First-principles data

| crystal | symmetry | system | functional | remark | result |
|---|---|---|---|---|---|
| TaBeGa | C2/m | (3 1 -1) face | r2SCAN | - | workfunction 4.57 eV |
| Na2CeCdSe4 | P2/m | - | r2SCAN+rVV10 shifted to the HSE06 gap | - | zero-frequency electronic refractive index 2.64; optical dielectric constant 6.98; 589 nm refractive index 2.97; zero-frequency electronic birefringence Δn(0) 0.264; birefringence at a wavelength of 589 nm 0.206; lowest photon energy with direct absorption coefficient α_dir ≥ 1 μm⁻¹ 1.59 eV |
| YS2 | C2/m | - | r2SCAN | - | Pugh's ductility index (B/G) 2.31; longitudinal sound velocity v_L 5.70 km s⁻¹; transverse wave speed c_T 2.99 km s⁻¹; average speed of sound 3.34 km s⁻¹; Debye temperature θ_D 350 K; minimum lattice thermal conductivity 0.80 W/(m·K) |
| cubic TiTc (100)/orthorhombic TiSi (001) junction, lattice match 4 | - | - | r2SCAN+rVV10 | - | ideal work of separation (W_sep) 5.13 J m-2; d_min (film–substrate) 2.30 Å; contact potential difference 0.117 eV |
| orthorhombic PbBr2 (100)/cubic BAs (100) stack | - | - | r2SCAN+rVV10 with HSE06 band edges | - | valence band discontinuity ΔE_v (positive if higher in PbBr2) -2.19 eV |
| BaZn3 | P63/mmc | - | r2SCAN | - | volume-normalised absorption cross-section of a small spherical particle in water over 400–700 nm 15 μm²/μm³; volume-normalised absorption cross-section of a small spherical particle in water over 700–1350 nm 4.5 μm²/μm³ |
| NaZnP | P4/nmm | - | r2SCAN | - | first moment of the normalized sodium partial phonon density of states 155 cm-1; first moment of the normalized zinc partial phonon density of states 133 cm-1; first moment of the normalized phosphorus partial phonon density of states 240 cm-1 |
| MgAl2Te4 | P-42m | - | r2SCAN+rVV10 | - | minimum aluminum–tellurium bond distance d_min 2.64 Å; minimum magnesium–tellurium bond distance d_min 2.77 Å |
| SrHgGeSe4 | Ama2 | - | r2SCAN+rVV10 shifted to the HSE06 gap | - | zero-frequency electronic refractive index 2.61; optical dielectric constant 6.80; 589 nm refractive index 2.88; zero-frequency electronic birefringence Δn(0) 0.297; birefringence at a wavelength of 589 nm 0.370; lowest photon energy with direct absorption coefficient α_dir ≥ 1 μm⁻¹ 2.58 eV |
| Ti3WNi2 | P4/mmm | on the lattice of Ti3WIr2 | LDA | - | calculated band gap 0.00 eV |
| K2NiF4-type Sr2SnO4 | I4/mmm | - | r2SCAN | - | electric field gradient V_zz at Sr -6.17 ×10²¹ V/m²; Sr-site field-gradient asymmetry parameter 0.00; magnitude of e²qQ/h at the Sr site 45.5 MHz; frequency of the uppermost Sr NQR line 7.59 MHz; electric field gradient V_zz at Sn -6.00 ×10²¹ V/m²; Sn-site field-gradient asymmetry parameter 0.00 |
| Cu2ZnSnS4 | I-4 | S vacancy, in the growth that favours it most | r2SCAN with HSE06 band edges | further charges may be stable | midgap formation energy 1.12 eV |
| BiInSn2Se5 | Cmc21 | - | r2SCAN with spin–orbit coupling | - | SOC-induced valence-band spin splitting 54 meV; conduction-band spin splitting 140 meV; k-linear conduction-band spin-splitting coefficient 1.4 eV Å |
| Pm-3m CuAu3(100) on Cmcm Sr3Sn2O7(100) | - | - | r2SCAN+rVV10 with HSE06 band edges | this method failed a lab check: a barrier's change between two metals on one substrate | E_c − E_F at the interface 1.34 eV; E_F − E_v at the interface 2.79 eV |
| Tl5Pu3O12 | P-62m | - | r2SCAN+U | - | magnetic moment 0.25 μB/atom |
| Ba2MgNpO6 | Fm-3m | - | r2SCAN+U | - | electric field gradient V_zz at Ba 0.00 ×10²¹ V/m²; electric field gradient V_zz at Mg 0.00 ×10²¹ V/m²; electric field gradient V_zz at O 2.07 ×10²¹ V/m²; O-site field-gradient asymmetry parameter 0.00; magnitude of e²qQ/h at the O site 1.28 MHz; frequency of the uppermost O NQR line 0.384 MHz |
| RbTl2VF6 | P21/c | - | r2SCAN+U | - | E_hull 4 meV atom⁻¹; crystal density 5.84 g/cc; ΔH_f (incl. SOC) -2.658 eV/atom |
| MnRuO4 | I41md | at 300 K | r2SCAN+U | - | lattice thermal conductivity (k_L) 29 W/(m·K); κ_lat without phonon-isotope scattering 30 W/(m·K); lattice contribution to the thermal conductivity with 100 nm grains 16 W/(m·K); lattice thermal diffusivity 9.7 mm²/s; isochoric heat capacity per unit volume 3.00 MJ/(m³ K); heat-capacity-weighted mean anharmonic linewidth relative to frequency (%) 0.74 |
| HgIBr | Cmc21 | - | r2SCAN+rVV10 | - | Pugh's ductility index (B/G) 2.09; longitudinal sound velocity v_L 1.73 km s⁻¹; transverse wave speed c_T 0.93 km s⁻¹; average speed of sound 1.04 km s⁻¹; Debye temperature θ_D 94 K; minimum lattice thermal conductivity 0.18 W/(m·K) |
| C2H18N8O8P2 | P-1 | - | r2SCAN+rVV10 | - | V/N 8.4 Å3/atom |
| Y5In2Ga | Pbam | - | r2SCAN | - | hyperbolic bandwidth 0.00 eV; average interband ε₂ between 800 and 2500 nm 35 |
| Hf5FeSn3 | P63/mcm | - | r2SCAN | - | average Bader charge of Hf 1.13 e; average Bader charge of Fe -1.17 e; average Bader charge of Sn -1.49 e |
| zinc-blende SiGe | F-43m | As on Si's site next to As on Si's site, an ordered alloy | r2SCAN | As_Si–As_Si(+2) can rearrange into a lower defect; As_Si–As_Si can rearrange into a lower defect | (2+/+) defect level above the top of the valence band 0.61 eV |
| BiSe2 | C2/m | - | HSE06 | - | calculated E_g^dir 1.08 eV; bandgap calculated with spin–orbit coupling (SOC) 0.45 eV; calculated lowest direct bandgap including spin-orbit interaction 0.45 eV |